AlSrGe (P-6m2)
functional: r2SCAN
rms group velocity of electrons at the Fermi energy: 6.39 10⁵ m/s
intraband plasma frequency for a-axis polarisation: 4.36 eV
unscreened plasma frequency along b: 4.36 eV
plasma frequency along the c axis: 3.40 eV

Sn3As2 (R-3m)
functional: r2SCAN
rms group velocity of electrons at the Fermi energy: 9.62 10⁵ m/s
intraband plasma frequency for a-axis polarisation: 4.85 eV
unscreened plasma frequency along b: 4.85 eV
plasma frequency along the c axis: 5.76 eV

ZrTe2 (P-3m1)
functional: r2SCAN
rms group velocity of electrons at the Fermi energy: 5.23 10⁵ m/s
intraband plasma frequency for a-axis polarisation: 2.92 eV
unscreened plasma frequency along b: 2.92 eV
plasma frequency along the c axis: 1.71 eV

InBiCsCl6 (F-43m)
functional: r2SCAN
rms group velocity of electrons at the Fermi energy: 6.21 10⁵ m/s
intraband plasma frequency for a-axis polarisation: 2.56 eV
unscreened plasma frequency along b: 2.56 eV
plasma frequency along the c axis: 2.56 eV

Hf3Sb (I-4)
functional: r2SCAN
rms group velocity of electrons at the Fermi energy: 1.79 10⁵ m/s
intraband plasma frequency for a-axis polarisation: 1.17 eV
unscreened plasma frequency along b: 1.17 eV
plasma frequency along the c axis: 1.88 eV

ScNiH3 (Cmcm)
functional: r2SCAN
rms group velocity of electrons at the Fermi energy: 3.78 10⁵ m/s
intraband plasma frequency for a-axis polarisation: 5.39 eV
unscreened plasma frequency along b: 2.63 eV
plasma frequency along the c axis: 3.28 eV

Be2AuCu (Fm-3m)
functional: r2SCAN
rms group velocity of electrons at the Fermi energy: 12.79 10⁵ m/s
intraband plasma frequency for a-axis polarisation: 9.38 eV
unscreened plasma frequency along b: 9.38 eV
plasma frequency along the c axis: 9.38 eV